r²SCAN run on Al4CO4 (No. 36) finished: electron effective mass me* along the c direction = 0.40 mₑ, me*[100] = 0.40 mₑ, effective electron mass in the b direction = 0.41 mₑ
HSE06 run on WMo2Te4Se2 (P3m1) finished: computed bandgap = 0.46 eV
r²SCAN run on AgO8PaV2 (No. 164) finished: cell volume per atom = 16.0 Å3/atom
r²SCAN run on Ba2GaO5Sc (No. 74), at 600 kelvin finished: κL,a = 2.1 W m-1 K-1, phonon thermal conductivity along b = 1.5 W m-1 K-1, lattice thermal conductivity along the c axis = 1.8 W m-1 K-1